Calculated properties

According to SevenNet-l3i5+D3(BJ) (machine-learned potential), HfZrO4 [P21/m] has a conventional cell volume of 135.2 Å³ and a number of atoms in the cell of 12.
At the r²SCAN level, orthorhombic ReNbSi [No. 62] shows a conventional cell volume (Z = 4) of 182.4 Å³ and a volume per atom of 15.20 Å³.
At the GGA-PBEsol level, rhombohedral Ge$_{4}$Sn$_{3}$Se$_{2}$Te$_{5}$ [No. 160] shows a conventional cell volume (hexagonal axes, 42 atoms) of 1127 Å³.
At the GGA-PBEsol level, monoclinic Ga$_{4}$SiGeO$_{2}$ [No. 5] shows a conventional cell volume (16 atoms) of 267.7 Å³.
At the PET-OMat-S (machine-learned potential) level, trigonal SnPbGe$_{2}$ [No. 156] shows a conventional cell volume (12 atoms) of 380.7 Å³.
According to HSE, tetragonal Zr$_{3}$O$_{4}$S$_{2}$ [No. 139] has a conventional cell volume (Z = 2) of 227.9 Å³.
At the PBEsol+D3(BJ) level, rhombohedral AlBP$_{2}$ [No. 160] shows a conventional cell volume (hexagonal axes, Z = 3) of 185.9 Å³ and a volume per atom of 15.49 Å³.
According to GGA-PBEsol, tetragonal CoFe$_{8}$ [No. 139] has a conventional cell volume of 196.7 Å³, a number of atoms in the cell of 18 and a volume per atom of 10.93 Å³.
According to PET-OMat-S (machine-learned potential), CrB-type MoB has a conventional cell volume (Z = 4) of 83.06 Å³.
According to HSE06+D3, Heusler InZrPd$_{2}$ has a conventional cell volume of 270.7 Å³ and a number of formula units Z of 4.
At the r²SCAN level, orthorhombic KP$_{5}$ [No. 44] shows a conventional cell volume of 350.2 Å³, a number of atoms in the cell of 12 and a volume per atom of 29.18 Å³.
At the LDA level, trigonal SiGeS$_{2}$Se$_{2}$ [No. 164] shows a conventional cell volume (6 atoms) of 117.6 Å³.
At the GGA-PBE level, tetragonal Cs$_{9}$I$_{4}$Cl$_{5}$ [No. 139] shows a conventional cell volume (36 atoms) of 2984 Å³.
According to r²SCAN, monoclinic Ag$_{4}$CaSrS$_{4}$ [No. 12] has a conventional cell volume of 430.7 Å³, a number of atoms in the cell of 20 and a volume per atom of 21.54 Å³.
According to vdW-DF-C09, monoclinic V$_{2}$PtS$_{4}$Se$_{2}$ [No. 12] has a conventional cell volume of 317.9 Å³ and a number of atoms in the cell of 18.
At the r²SCAN level, Ti2Rh8Zn3InGa2 [I4/mmm] shows a conventional cell volume (Z = 2) of 449.5 Å³.
At the LDA level, CsICl2 [R-3m] shows a conventional cell volume (hexagonal axes) of 376.8 Å³ and a number of atoms in the cell of 12.
At the r²SCAN level, orthorhombic OsVP [No. 62] shows a conventional cell volume of 161.9 Å³ and a number of atoms in the cell of 12.
At the HSE level, monoclinic GaNi$_{2}$Ca$_{2}$ [No. 12] shows a conventional cell volume of 197.7 Å³ and a number of atoms in the cell of 10.
At the r²SCAN level, tetragonal AgThAsO [No. 129] shows a conventional cell volume of 146.7 Å³ and a number of formula units Z of 2.
According to r2SCAN+rVV10, triclinic AgC$_{2}$Sb [No. 2] has a conventional cell volume (72 atoms) of 1211 Å³ and a volume per atom of 16.82 Å³.
At the PET-OMat-S+D3(BJ) (machine-learned potential) level, tetragonal Zn$_{2}$HgCdSe$_{4}$ [No. 111] shows a conventional cell volume of 205.8 Å³ and a number of formula units Z of 1.
According to EAM (force field), orthorhombic NiPt$_{2}$Fe [No. 47] has a conventional cell volume (4 atoms) of 50.87 Å³.
According to PBE+D3(BJ), ZrSe2 [P-3m1] has a conventional cell volume of 72.97 Å³, a number of formula units Z of 1 and a volume per atom of 24.32 Å³.
According to GGA-PBEsol, tetragonal Sn$_{2}$SiGeO$_{8}$ [No. 119] has a conventional cell volume (24 atoms) of 266.2 Å³ and a volume per atom of 11.09 Å³.
At the GGA-PBEsol level, cubic Rh$_{12}$NbTa$_{3}$ [No. 229] shows a conventional cell volume of 455.1 Å³, a number of formula units Z of 2 and a volume per atom of 14.22 Å³.
At the GGA-PBEsol level, hexagonal CdSe [No. 194] shows a conventional cell volume (4 atoms) of 90.85 Å³ and a volume per atom of 22.71 Å³.
At the GGA-PBEsol level, Ca3SiSe [P3m1] shows a conventional cell volume of 139.0 Å³, a number of atoms in the cell of 5 and a volume per atom of 27.79 Å³.
At the r²SCAN level, orthorhombic RuCaBa$_{2}$Sb$_{3}$ [No. 64] shows a conventional cell volume (56 atoms) of 1988 Å³.
According to GGA-PBEsol, rhombohedral Al$_{2}$Ga$_{2}$N$_{3}$P [No. 160] has a conventional cell volume (hexagonal axes, Z = 3) of 306.8 Å³.
At the r²SCAN level, rhombohedral Mo$_{2}$WN$_{6}$ [No. 166] shows a conventional cell volume (hexagonal axes) of 256.2 Å³ and a number of formula units Z of 3.
According to GGA-PBE, chalcopyrite GaAgTe$_{2}$ has a conventional cell volume of 507.1 Å³, a number of atoms in the cell of 16 and a volume per atom of 31.69 Å³.